First-principles data

| formula | space group | functional | surface energy [J/m2] |
|---|---|---|---|
| (10-1)-oriented Sc4Zn surface | No. 12 | PBEsol | 1.35 |